DFT results

Calculations on trigonal YAgSe2 (No. 156) with r²SCAN yield a unit-cell volume of 105.6 Å³, a number of formula units Z of 1 and a volume per atom of 26.40 Å³.

With r²SCAN, we obtain for trigonal MgZn2Te3 (No. 164) a unit-cell volume (Z = 1) of 147.1 Å³ and a volume per atom of 24.51 Å³.

With PBE, we obtain for rhombohedral NaYbS2 (No. 166) a volume of the unit cell (hexagonal axes) of 270.7 Å³ and a number of atoms in the cell of 12.

Calculations on φ-AgIn2 (No. 140) with PBE yield a unit cell volume (Z = 4) of 280.7 Å³.

With PET-OMat-S (machine-learned potential), we obtain for cubic ScPtCuTl (No. 216) a volume of the unit cell (16 atoms) of 285.6 Å³ and a volume per atom of 17.85 Å³.

With PBE, we obtain for tetragonal ordered Cd0.5Zn0.5O (No. 115) a unit-cell volume (4 atoms) of 57.73 Å³.

With r²SCAN+U, we obtain for rhombohedral LiMnCl3 (No. 161) a conventional cell volume (hexagonal axes, 30 atoms) of 614.1 Å³ and a volume per atom of 20.47 Å³.

Calculations on tetragonal CaAgAl6 (No. 123) with r²SCAN yield a cell volume V (Z = 1) of 159.0 Å³ and a volume per atom of 19.88 Å³.

Calculations on orthorhombic ordered Ge0.5Si0.5O2 (No. 20) with MACE-MPA-0 (machine-learned potential) yield a cell volume V of 376.2 Å³, a number of atoms in the cell of 24 and a volume per atom of 15.67 Å³.

Calculations on Ti5Si3Te (P21/c) with r²SCAN yield a unit cell volume (Z = 4) of 588.2 Å³ and a volume per atom of 16.34 Å³.

Calculations on monoclinic Bi2InSbTe6 (No. 8) with PBE+D3(BJ) yield a unit cell volume of 648.3 Å³ and a number of atoms in the cell of 20.

With HSE06, we obtain for tetragonal strontium metatantalate (No. 123) a cell volume V of 122.7 Å³ and a number of atoms in the cell of 9.

With r²SCAN, we obtain for monoclinic Li4Ca3Ge2N6 (No. 12) a unit-cell volume of 354.9 Å³, a number of formula units Z of 2 and a volume per atom of 11.83 Å³.

Calculations on hexagonal Tb8FeAl3 (No. 186) with PBE yield a volume of the unit cell of 622.1 Å³ and a number of formula units Z of 2.

With PET-OMat-S (machine-learned potential), we obtain for cubic Y2IrRh (No. 225) a conventional cell volume (Z = 4) of 322.6 Å³.

With MACE-MPA-0 (machine-learned potential), we obtain for cubic ordered W0.25Mo0.75 (No. 225) a unit cell volume of 252.2 Å³ and a number of atoms in the cell of 16.

Calculations on tetragonal FePt6Ag (No. 139) with EAM (force field) yield a unit cell volume (16 atoms) of 231.8 Å³.

Calculations on trigonal Pb3C2Ge (No. 156) with PET-OMat-S (machine-learned potential) yield a conventional cell volume of 140.9 Å³ and a number of formula units Z of 1.

With PET-OMat-S (machine-learned potential), we obtain for monoclinic Cs2BaCd2Te4 (No. 12) a conventional cell volume of 784.2 Å³, a number of formula units Z of 2 and a volume per atom of 43.57 Å³.

Calculations on D019 Ti3In (No. 194) with r²SCAN yield a unit cell volume of 143.8 Å³ and a number of atoms in the cell of 8.

With rVV10, we obtain for rhombohedral Pd2Se3 (No. 166) a unit cell volume (hexagonal axes, Z = 3) of 304.8 Å³.

With MACE-MPA-0 (machine-learned potential), we obtain for rhombohedral LiBSe2 (No. 160) a volume of the conventional unit cell (hexagonal axes) of 224.1 Å³ and a number of atoms in the cell of 12.

With rVV10, we obtain for monoclinic C4H9NO4Se (No. 7) a cell volume (Z = 2) of 372.8 Å³ and a volume per atom of 9.810 Å³.

Calculations on rhombohedral CdZn3B6O13 (No. 160) with r²SCAN yield a conventional cell volume (hexagonal axes) of 644.5 Å³ and a number of atoms in the cell of 69.